Simulation summary

* orthorhombic Au2S2Sc7 [Imm2]: DFT-r2SCAN electrons per atom (filled shells, Sc 3d) 1.9, band centre from the Fermi level (filled shells, Sc 3d) -1.86 eV, electrons per atom (filled shells, Au 5d) 9.5, band centre from the Fermi level (filled shells, Au 5d) -5.50 eV, electrons per atom (filled shells, S 3p) 4.8, band centre from the Fermi level (filled shells, S 3p) -5.34 eV
* orthorhombic Pr2S5Th [Pnma]: DFT-r2SCAN electrons per atom (filled shells, Pr 5d) 1.7, electrons per atom (filled shells, Th 6d) 2.3, electrons per atom (filled shells, Th 5f) 0.7, band centre from the valence band top (filled shells, Th 5f) -1.46 eV, electrons per atom (filled shells, S 3p) 4.6, band centre from the valence band top (filled shells, S 3p) -1.98 eV
* hexagonal Al5BaSr2 [P63/mmc]: DFT-r2SCAN electrons per atom (filled shells, Ba 5p) 5.9, band centre from the Fermi level (filled shells, Ba 5p) -14.32 eV, electrons per atom (filled shells, Al 3p) 2.6, band centre from the Fermi level (filled shells, Al 3p) -2.23 eV
* orthorhombic LaPd7Zn5 [Imm2]: DFT-r2SCAN electrons per atom (filled shells, Zn 3d) 10, band centre from the Fermi level (filled shells, Zn 3d) -7.45 eV
* orthorhombic Au4Mg3Ti [Pmmm]: DFT-r2SCAN electrons per atom (filled shells, Ti 3d) 2.9, band centre from the Fermi level (filled shells, Ti 3d) -1.80 eV, electrons per atom (filled shells, Au 5d) 9.8, band centre from the Fermi level (filled shells, Au 5d) -5.12 eV
* EuSbO2I [Cmcm]: DFT-r2SCAN electrons per atom (filled shells, Sb 5p) 1.6, band centre from the valence band top (filled shells, Sb 5p) -6.36 eV, electrons per atom (filled shells, O 2p) 4.9, band centre from the valence band top (filled shells, O 2p) -5.94 eV, electrons per atom (filled shells, I 5p) 5.3, band centre from the valence band top (filled shells, I 5p) -4.38 eV
* orthorhombic Ag2GaS4Sb [Pmn21]: DFT-r2SCAN electrons per atom (filled shells, Ag 4d) 9.8, band centre from the valence band top (filled shells, Ag 4d) -2.89 eV, electrons per atom (filled shells, Ga 4s) 1.0, band centre from the valence band top (filled shells, Ga 4s) -8.11 eV, electrons per atom (filled shells, Ga 4p) 1.7, electrons per atom (filled shells, Sb 5s) 1.8
* monoclinic C7H5BF2O3 [P21/c]: r²SCAN+rVV10 electrons per atom (filled shells, C 2p) 2.6, band centre from the valence band top (filled shells, C 2p) -4.95 eV, electrons per atom (filled shells, H 1s) 0.6, band centre from the valence band top (filled shells, H 1s) -6.09 eV, electrons per atom (filled shells, B 2p) 1.3, band centre from the valence band top (filled shells, B 2p) -4.90 eV
* LaNiPtAl5 [Imm2]: DFT-r2SCAN electrons per atom (filled shells, La 5d) 2.2, band centre from the Fermi level (filled shells, La 5d) -2.48 eV, electrons per atom (filled shells, La 4f) 0.2, band centre from the Fermi level (filled shells, La 4f) -1.59 eV, electrons per atom (filled shells, Ni 3d) 8.9, band centre from the Fermi level (filled shells, Ni 3d) -2.44 eV
* orthorhombic BaCsS4V [Pnma]: r²SCAN+rVV10 electrons per atom (filled shells, Cs 5p) 6.0, band centre from the valence band top (filled shells, Cs 5p) -7.48 eV, electrons per atom (filled shells, Ba 5p) 6.0, band centre from the valence band top (filled shells, Ba 5p) -12.10 eV, electrons per atom (filled shells, V 3d) 3.8, band centre from the valence band top (filled shells, V 3d) -2.44 eV
* tetragonal BaGa2Pd2 [I4/mmm]: DFT-r2SCAN electrons per atom (filled shells, Ga 4p) 2.1, band centre from the Fermi level (filled shells, Ga 4p) -2.98 eV
* orthorhombic titania [Pnma]: DFT-r2SCAN electrons per atom (filled shells, Ti 3d) 1.9, band centre from the valence band top (filled shells, Ti 3d) -3.49 eV, electrons per atom (filled shells, O 2p) 4.9, band centre from the valence band top (filled shells, O 2p) -2.63 eV
* tetragonal AcAg2Ge2 [I4/mmm]: DFT-r2SCAN electrons per atom (filled shells, Ac 6d) 2.2, band centre from the Fermi level (filled shells, Ac 6d) -3.00 eV, electrons per atom (filled shells, Ac 5f) 0.4, band centre from the Fermi level (filled shells, Ac 5f) -3.58 eV, electrons per atom (filled shells, Ag 4d) 9.7, band centre from the Fermi level (filled shells, Ag 4d) -5.22 eV
* monoclinic niobium triselenide [P21/m]: r²SCAN+rVV10 electrons per atom (filled shells, Nb 4d) 4.0, electrons per atom (filled shells, Se 4p) 4.2, band centre from the Fermi level (filled shells, Se 4p) -3.85 eV
* trigonal Cl3Cu3H6O6Y [P-3m1]: r²SCAN+U electrons per atom (filled shells, Y 4d) 1.1, band centre from the valence band top (filled shells, Y 4d) -3.55 eV, electrons per atom (filled shells, Cu 3d) 9.2, band centre from the valence band top (filled shells, Cu 3d) -3.16 eV, electrons per atom (filled shells, O 2p) 5.1, band centre from the valence band top (filled shells, O 2p) -3.82 eV
* monoclinic Ag6S2Se [C2/m]: DFT-r2SCAN electrons per atom (filled shells, Ag 4d) 9.8, band centre from the valence band top (filled shells, Ag 4d) -4.18 eV, electrons per atom (filled shells, Se 4p) 4.9, band centre from the valence band top (filled shells, Se 4p) -3.08 eV, electrons per atom (filled shells, S 3p) 4.9, band centre from the valence band top (filled shells, S 3p) -3.32 eV
* tetragonal Mn2SiTi [P4/mmm]: DFT-r2SCAN electrons per atom (filled shells, Mn 3d) 5.9, band centre from the Fermi level (filled shells, Mn 3d) -2.32 eV, electrons per atom (filled shells, Ti 3d) 3.0, band centre from the Fermi level (filled shells, Ti 3d) -2.29 eV, electrons per atom (filled shells, Si 3p) 3.2, band centre from the Fermi level (filled shells, Si 3p) -4.24 eV
* monoclinic ClNbO8Pb2Se2 [P21]: DFT-r2SCAN electrons per atom (filled shells, Pb 6s) 1.9, band centre from the valence band top (filled shells, Pb 6s) -5.35 eV, electrons per atom (filled shells, Pb 6p) 0.9, band centre from the valence band top (filled shells, Pb 6p) -2.79 eV, electrons per atom (filled shells, Nb 4d) 2.6, band centre from the valence band top (filled shells, Nb 4d) -3.73 eV
* tetragonal Ba8O24Sb4Zr3 [I4/mmm]: DFT-r2SCAN electrons per atom (filled shells, Ba 5p) 5.9, band centre from the valence band top (filled shells, Ba 5p) -10.36 eV, electrons per atom (filled shells, Zr 4d) 1.9, band centre from the valence band top (filled shells, Zr 4d) -3.08 eV, electrons per atom (filled shells, Sb 5s) 0.7, band centre from the valence band top (filled shells, Sb 5s) -7.47 eV
* 2H-chromium diselenide: r²SCAN+rVV10 electrons per atom (filled shells, Cr 3d) 5.0, band centre from the valence band top (filled shells, Cr 3d) -2.00 eV, electrons per atom (filled shells, Se 4p) 4.3, band centre from the valence band top (filled shells, Se 4p) -2.81 eV
* C14H19ClO [P21/m]: r²SCAN+rVV10 electrons per atom (filled shells, Cl 3p) 5.2, band centre from the valence band top (filled shells, Cl 3p) -2.29 eV
* Pd5Pt4Ge4 [I4/m]: DFT-r2SCAN electrons per atom (filled shells, Ge 4p) 2.7, band centre from the Fermi level (filled shells, Ge 4p) -4.74 eV
* tetragonal K3NaSe8Sn3 [P4/nbm]: r²SCAN+rVV10 electrons per atom (filled shells, K 3p) 6.0, band centre from the valence band top (filled shells, K 3p) -12.99 eV, electrons per atom (filled shells, Sn 5s) 1.3, band centre from the valence band top (filled shells, Sn 5s) -7.47 eV, electrons per atom (filled shells, Sn 5p) 2.1, electrons per atom (filled shells, Se 4p) 4.7
* CuGaRhO4 [P4122]: r²SCAN+U electrons per atom (filled shells, Cu 3d) 9.3, band centre from the valence band top (filled shells, Cu 3d) -3.92 eV, electrons per atom (filled shells, Ga 4s) 0.5, band centre from the valence band top (filled shells, Ga 4s) -6.82 eV, electrons per atom (filled shells, Ga 4p) 0.7, band centre from the valence band top (filled shells, Ga 4p) -5.57 eV
* tetragonal CaCo4Ga8 [I4/mmm]: DFT-r2SCAN electrons per atom (filled shells, Co 3d) 7.9, band centre from the Fermi level (filled shells, Co 3d) -1.96 eV, electrons per atom (filled shells, Ga 4s) 1.1, band centre from the Fermi level (filled shells, Ga 4s) -6.95 eV, electrons per atom (filled shells, Ga 4p) 2.3, band centre from the Fermi level (filled shells, Ga 4p) -4.14 eV
* orthorhombic AsCoO4 [Imma]: r²SCAN+U electrons per atom (filled shells, Co 3d) 7.2, band centre from the valence band top (filled shells, Co 3d) -1.82 eV, electrons per atom (filled shells, As 4s) 0.7, band centre from the valence band top (filled shells, As 4s) -9.58 eV, electrons per atom (filled shells, As 4p) 1.2, band centre from the valence band top (filled shells, As 4p) -5.80 eV
* Ni12GeB5 [Immm]: DFT-r2SCAN electrons per atom (filled shells, Ni 3d) 8.8, band centre from the Fermi level (filled shells, Ni 3d) -2.35 eV, electrons per atom (filled shells, Ge 4s) 1.4, band centre from the Fermi level (filled shells, Ge 4s) -10.48 eV, electrons per atom (filled shells, Ge 4p) 3.2, band centre from the Fermi level (filled shells, Ge 4p) -5.13 eV
* orthorhombic N4P2Sn [Cmm2]: DFT-r2SCAN electrons per atom (filled shells, N 2p) 4.3, band centre from the valence band top (filled shells, N 2p) -4.07 eV
* Tl3IrF6 [Immm]: DFT-r2SCAN electrons per atom (filled shells, F 2p) 5.6, band centre from the valence band top (filled shells, F 2p) -5.04 eV
* cubic Fe2NiS4 [Fd-3m]: DFT-r2SCAN electrons per atom (filled shells, Ni 3d) 8.7, band centre from the Fermi level (filled shells, Ni 3d) -2.12 eV, electrons per atom (filled shells, Fe 3d) 6.6, band centre from the Fermi level (filled shells, Fe 3d) -2.84 eV, electrons per atom (filled shells, S 3p) 4.5, band centre from the Fermi level (filled shells, S 3p) -4.58 eV
* UOIBr [Pc]: r²SCAN+rVV10 electrons per atom (filled shells, U 6d) 1.6, band centre from the valence band top (filled shells, U 6d) -4.19 eV, electrons per atom (filled shells, U 5f) 2.8, band centre from the valence band top (filled shells, U 5f) -0.92 eV, electrons per atom (filled shells, O 2p) 4.5, band centre from the valence band top (filled shells, O 2p) -4.44 eV
* CuMo3S4 [P-1]: DFT-r2SCAN electrons per atom (filled shells, Cu 3d) 9.7, band centre from the Fermi level (filled shells, Cu 3d) -2.43 eV, electrons per atom (filled shells, Mo 4d) 5.2, band centre from the Fermi level (filled shells, Mo 4d) -2.74 eV, electrons per atom (filled shells, S 3p) 4.5, band centre from the Fermi level (filled shells, S 3p) -4.21 eV